Simulation summary

PET-OMat-S (machine-learned potential) predicts that MoSi<sub>2</sub>C<sub>3</sub> in P3m1, trigonal has a volume of the unit cell of 67.40 Å³ and a number of formula units Z of 1. SevenNet-0 (machine-learned potential) gives Mg<sub>2</sub>Sb in Fm-3m, cubic a volume of the unit cell of 325.9 Å³ and a number of formula units Z of 4.